Simulation summary

Calculations on rhombohedral UNBr in R-3m with r2SCAN+rVV10 yield a Fermi-level DOS including spin-orbit effects of 0.79 per eV per atom.
With r²SCAN, we obtain for Sc2IrGa in Fm-3m a Fermi-level DOS including spin-orbit effects of 0.42 per eV per atom.
With r²SCAN, we obtain for tetragonal In4AuLa5 in P4/mmm a Fermi-level DOS including spin-orbit effects of 0.78 per eV per atom.
With r²SCAN, we obtain for monoclinic Zn2Pt2Mg3 in C2/m a Fermi-level DOS including spin-orbit effects of 0.31 per eV per atom and an atomisation energy per atom including spin-orbit effects of 3.15 eV atom⁻¹.
Calculations on CaHfNi4Si4 in P4/mmm with r²SCAN yield a Fermi-level DOS including spin-orbit effects of 0.51 per eV per atom and an atomisation energy per atom including spin-orbit effects of 5.19 eV atom⁻¹.
With r²SCAN, we obtain for orthorhombic SnPd2Ba2 in Fdd2 a Fermi-level DOS including spin-orbit effects of 0.07 per eV per atom.
Calculations on triclinic ZnAu7Ag4 in P-1 with r²SCAN yield a Fermi-level DOS including spin-orbit effects of 0.28 per eV per atom.
With r²SCAN, we obtain for orthorhombic RhTa6Ti in Amm2 a Fermi-level DOS including spin-orbit effects of 0.90 per eV per atom and an atomisation energy per atom including spin-orbit effects of 7.06 eV atom⁻¹.
Calculations on tetragonal CuPt9Nb2 in P4/mmm with r²SCAN yield a Fermi-level DOS including spin-orbit effects of 0.44 per eV per atom and an atomisation energy per atom including spin-orbit effects of 5.77 eV atom⁻¹.
With r²SCAN, we obtain for Hf3Ni2Si4 in C2/m a Fermi-level DOS including spin-orbit effects of 0.32 per eV per atom and an atomisation energy per atom including spin-orbit effects of 5.88 eV atom⁻¹.
With r²SCAN, we obtain for tetragonal PtNi3La2Si4 in P-4m2 a Fermi-level DOS including spin-orbit effects of 0.57 per eV per atom and an atomisation energy per atom including spin-orbit effects of 5.39 eV atom⁻¹.
With r²SCAN, we obtain for trigonal Zn3Ir2MgSi2 in P3m1 a Fermi-level DOS including spin-orbit effects of 0.17 per eV per atom and an atomisation energy per atom including spin-orbit effects of 4.03 eV atom⁻¹.
Calculations on monoclinic PtPd3Ca6 in P21/m with r²SCAN yield a Fermi-level DOS including spin-orbit effects of 0.41 per eV per atom.
With r²SCAN, we obtain for TiRhIr2Al4 in R-3m a Fermi-level DOS including spin-orbit effects of 0.42 per eV per atom and an atomisation energy per atom including spin-orbit effects of 5.53 eV atom⁻¹.